Calculated properties

At the r2SCAN level, NaSr₂SbO [No. 51] shows a unit cell volume of 249.8 Å³ and a number of formula units Z of 2. According to rVV10, AuGaSSe [Cm] has a unit cell volume (Z = 4) of 382.4 Å³. According to vdW-DF-cx, cubic cobalt diselenide [No. 205] has a unit cell volume (Z = 4) of 191.6 Å³. At the r2SCAN level, LaScSb₂ [No. 166] shows a unit cell volume (hexagonal axes) of 361.8 Å³ and a number of formula units Z of 3. According to MACE-MPA-0 (machine-learned potential), ordered Hf₀.₈₇₅Zr₀.₁₂₅N [No. 187] has a unit cell volume (16 atoms) of 187.9 Å³ and a volume per atom of 11.74 Å³. At the r2SCAN level, Pt2SnBi [P-6m2] shows a unit cell volume of 86.44 Å³, a number of atoms in the cell of 4 and a volume per atom of 21.61 Å³. According to r2SCAN, Mg₄AgGa [No. 12] has a unit cell volume (12 atoms) of 237.4 Å³. According to r2SCAN, TcAg₂Zn [No. 166] has a unit cell volume (hexagonal axes) of 374.6 Å³ and a number of formula units Z of 6. At the PET-OMat-S (machine-learned potential) level, A-type yttrium oxide [No. 164] shows a unit cell volume (5 atoms) of 68.74 Å³. At the r2SCAN level, LaO2 [Fm-3m] shows a unit cell volume (12 atoms) of 188.6 Å³ and a volume per atom of 15.72 Å³. According to r2SCAN+U, SrMnCl₄ [No. 14] has a unit cell volume (12 atoms) of 327.8 Å³. At the PBEsol level, silver indium selenide [No. 1] shows a unit cell volume of 438.4 Å³ and a number of formula units Z of 4. At the r2SCAN+U+rVV10 level, Y₂CoHfO₆ [No. 14] shows a unit cell volume of 241.6 Å³ and a number of atoms in the cell of 20. At the r2SCANh level, cadmium pyroborate [No. 2] shows a unit cell volume (Z = 2) of 209.3 Å³ and a volume per atom of 11.63 Å³. At the GFN1-xTB (tight binding) level, Si₂CGe [No. 8] shows a unit cell volume (16 atoms) of 259.0 Å³ and a volume per atom of 16.19 Å³. According to PBEsol, RuNi3Co2 [P3m1] has a unit cell volume (6 atoms) of 66.07 Å³.